First-principles data

| Formula | Symmetry | Method | Result |
|---|---|---|---|
| Tl3BiS3 | P2_1/m | r²SCAN+rVV10 | mean Tl Bader volume 33.0 Å3; mean Bi Bader volume 21.6 Å3; mean S Bader volume 26.8 Å3 |
| AgPd3S4 | P4_2/m | DFT-r2SCAN | mean Ag Bader volume 19.2 Å3; mean Pd Bader volume 17.3 Å3; mean S Bader volume 18.8 Å3 |
| BaGeF6 | R-3m | DFT-r2SCAN | mean Ba Bader volume 25.5 Å3; mean Ge Bader volume 5.3 Å3; mean F Bader volume 13.8 Å3 |
| Cs6HF5 | C2/m | r²SCAN+rVV10 | mean Cs Bader volume 36.2 Å3; mean H Bader volume 17.3 Å3; mean F Bader volume 17.7 Å3 |
| Ag5S2F | Cm | DFT-r2SCAN | mean Ag Bader volume 17.9 Å3; mean S Bader volume 20.3 Å3; mean F Bader volume 12.6 Å3 |
| Sr2LaZn6 | P6/mmm | DFT-r2SCAN | mean Sr Bader volume 20.1 Å3; mean La Bader volume 25.6 Å3; mean Zn Bader volume 25.4 Å3 |
| La3As2Se | Immm | r²SCAN+rVV10 | mean La Bader volume 23.1 Å3; mean As Bader volume 35.4 Å3; mean Se Bader volume 33.7 Å3 |
| Ac3NiGa2O9 | P-3m1 | r²SCAN+U | mean Ni Bader volume 7.3 Å3; mean Ga Bader volume 6.5 Å3; mean Ac Bader volume 19.6 Å3; mean O Bader volume 11.5 Å3 |
| NaAcTi2O6 | Imm2 | DFT-r2SCAN | mean Na Bader volume 8.5 Å3; mean Ac Bader volume 19.5 Å3; mean Ti Bader volume 6.7 Å3; mean O Bader volume 13.0 Å3 |
| C16H11N3 | P-1 | r²SCAN+rVV10 | mean C Bader volume 10.7 Å3; mean H Bader volume 6.5 Å3; mean N Bader volume 15.7 Å3 |
| Co3OF5 | P2_1 | r²SCAN+U | mean Co Bader volume 8.8 Å3; mean O Bader volume 13.1 Å3; mean F Bader volume 12.4 Å3 |
| Ca2Mn2Ni15 | R-3m | DFT-r2SCAN | mean Ca Bader volume 12.2 Å3; mean Mn Bader volume 11.2 Å3; mean Ni Bader volume 12.9 Å3 |
| Ba4Cu | I4/m | DFT-r2SCAN | mean Ba Bader volume 50.8 Å3; mean Cu Bader volume 44.0 Å3 |
| C12H16O3 | P21 | r²SCAN+rVV10 | mean C Bader volume 9.3 Å3; mean H Bader volume 5.8 Å3; mean O Bader volume 15.8 Å3 |
| Nb4AgAu5 | P4/mmm | DFT-r2SCAN | mean Nb Bader volume 14.5 Å3; mean Ag Bader volume 16.3 Å3; mean Au Bader volume 19.9 Å3 |
| NiPt2Ag | R3m | DFT-r2SCAN | mean Ni Bader volume 10.4 Å3; mean Pt Bader volume 16.9 Å3; mean Ag Bader volume 15.0 Å3 |
| TaNbAuC | R3m | DFT-r2SCAN | mean Ta Bader volume 12.7 Å3; mean Nb Bader volume 13.6 Å3; mean Au Bader volume 22.1 Å3; mean C Bader volume 11.0 Å3 |
| SrZrGeO5 | C2/c | DFT-r2SCAN | mean Sr Bader volume 17.1 Å3; mean Zr Bader volume 10.0 Å3; mean Ge Bader volume 8.0 Å3; mean O Bader volume 15.6 Å3 |
| Y3CuAg | Cmcm | DFT-r2SCAN | mean Y Bader volume 20.8 Å3; mean Cu Bader volume 27.5 Å3; mean Ag Bader volume 31.2 Å3 |
| triclinic Ag2Mo2O7 | - | DFT-r2SCAN | mean Ag Bader volume 18.4 Å3; mean Mo Bader volume 9.2 Å3; mean O Bader volume 13.0 Å3 |
| AgBiSF2 | Cmcm | DFT-r2SCAN | mean Ag Bader volume 27.8 Å3; mean Bi Bader volume 18.8 Å3; mean S Bader volume 23.8 Å3; mean F Bader volume 14.0 Å3 |
| Mg2Rh3Sn | P-3m1 | DFT-r2SCAN | mean Mg Bader volume 5.1 Å3; mean Rh Bader volume 21.6 Å3; mean Sn Bader volume 16.2 Å3 |
| CaAu4Sb | F-43m | DFT-r2SCAN | mean Ca Bader volume 13.5 Å3; mean Au Bader volume 21.2 Å3; mean Sb Bader volume 27.1 Å3 |
| Nb3Rh4Cu | Pmma | DFT-r2SCAN | mean Nb Bader volume 13.1 Å3; mean Rh Bader volume 17.0 Å3; mean Cu Bader volume 11.9 Å3 |
| LiYbNb2O6F | I-4m2 | DFT-r2SCAN | mean Li Bader volume 3.7 Å3; mean Yb Bader volume 13.4 Å3; mean Nb Bader volume 9.8 Å3; mean O Bader volume 16.2 Å3; mean F Bader volume 10.2 Å3 |
| ZrTi3Fe2 | P4/mmm | DFT-r2SCAN | mean Zr Bader volume 21.9 Å3; mean Ti Bader volume 11.9 Å3; mean Fe Bader volume 17.8 Å3 |
| SrPd2O4 | I4_1/a | DFT-r2SCAN | mean Sr Bader volume 15.9 Å3; mean Pd Bader volume 14.0 Å3; mean O Bader volume 12.2 Å3 |
| ZrNb3C4 | Cmmm | DFT-r2SCAN | mean Zr Bader volume 10.8 Å3; mean Nb Bader volume 11.1 Å3; mean C Bader volume 12.3 Å3 |
| TlInCr2O8 | C2/m | DFT-r2SCAN | mean Tl Bader volume 29.4 Å3; mean In Bader volume 11.4 Å3; mean Cr Bader volume 7.3 Å3; mean O Bader volume 16.9 Å3 |
| ErHg2 | P6/mmm | DFT-r2SCAN | mean Er Bader volume 17.4 Å3; mean Hg Bader volume 26.1 Å3 |
| La2Ni5Pt5 | Pmmm | DFT-r2SCAN | mean La Bader volume 19.7 Å3; mean Ni Bader volume 11.8 Å3; mean Pt Bader volume 19.5 Å3 |
| CuTi8N4 | C2/m | DFT-r2SCAN | mean Cu Bader volume 21.4 Å3; mean Ti Bader volume 11.8 Å3; mean N Bader volume 11.3 Å3 |